Computed values

| Formula | Symmetry | System | Theory | Result |
|---|---|---|---|---|
| ordered YIn0.75Ga0.25Al2 | I4/mmm | - | r2SCAN | D_calc 5.013 g/cm³; average nearest-neighbor distance 3.018 angstrom; cell parameter a 8.707 angstrom; c lattice constant 8.612 angstrom; average distance between Ga and its 12 nearest neighbours 3.022 angstrom; average distance between In and its 12 nearest neighbours 3.083 angstrom |
| RbSrTaS4 | P21/m | - | r2SCAN+rVV10 | nearest-neighbour bond length d(Ta–S) 2.26 angstrom; nearest-neighbour bond length d(Sr–S) 3.03 angstrom; nearest-neighbour bond length d(Rb–S) 3.35 angstrom |
| Ag2SnSeS2 | Cmc21 | antisite Ag on the Sn sublattice, in the growth that favours it most | r2SCAN+rVV10 with HSE06 band edges | formation energy in the 0 charge state with the Fermi level at the valence band maximum 1.65 eV; formation energy in the -2 charge state with the Fermi level at the valence band maximum 3.03 eV; formation energy in the -3 charge state with the Fermi level at the valence band maximum 4.58 eV |
| MnAu2Al | Pmmm | - | PBEsol | bulk modulus 142 GPa |
| ZnMnIn4S8 | Cm | at 300 K | r2SCAN+rVV10 | median vg of heat-carrying phonons along the direction of lowest κ 1.6 km s⁻¹; median relaxation time of heat-carrying phonons along the lowest-κ direction 78 ps |
| Sr3Mn2N4 | Pnna | - | r2SCAN | average Bader volume per Sr atom 17.7 Å³; average Bader volume per Mn atom 11.3 Å³; average Bader volume per N atom 16.2 Å³ |
| HfZr2Zn2 | P4/mbm | - | r2SCAN | average Bader volume per Hf atom 21.8 Å³; average Bader volume per Zr atom 17.1 Å³; average Bader volume per Zn atom 20.8 Å³ |
| zinc fluoride | P42/nmc | - | r2SCAN | average Bader charge of Zn 1.53 e; average Bader charge of F -0.76 e |
| AlCrW2O8 | P2/c | - | r2SCAN+U | absolute value of the spin moment μS at the Cr site (SOC included) 2.42 μB; absolute value of the spin moment μS at the W site (SOC included) 0.39 μB |
| Cs2SiSeS2 | C2/m | - | HSE06 | computed band gap 3.76 eV |
| Ba3Pd2Pt7 | R-3m | - | r2SCAN | real part ε1 of the complex permittivity for 633 nm light -0.60; imaginary part of the dielectric function at 633 nm 27 |
| GaAl5As6 | Pmm2 | +1.2% biaxial strain in the (001) plane | HSE06@PBE | computed band gap 1.93 eV |